Calculated properties

r2SCAN with HSE06 band edges predicts that N on O's site in Bi2O2(SO4) [C2/c] (site 8f at 0.09 0.36 0.78) (remark: further charges may be stable) has a ZPL position for electron capture by a center of charge 0 of 3.10 eV, a structural relaxation energy after a defect of charge 0 captures an electron of 1.20 eV, a mean phonon energy Eph for capture of an electron by the 0 charge state of 67 meV, a lower bound on the HR factor for electron capture at charge 0 of 18.0, a classical electron capture barrier for charge state 0 of 0.75 eV and a PL peak position for radiative electron capture by the 0 charge state of 1.90 eV.